DFT results

tetragonal VW4Cr (space group P4/mmm) by r2SCAN → permittivity at 633 nm (ε1) 2.0, permittivity at 633 nm (ε2) 28
tetragonal Cd4BeSe5 (space group I-4) by r²SCAN+rVV10 → formation energy -0.76 eV/atom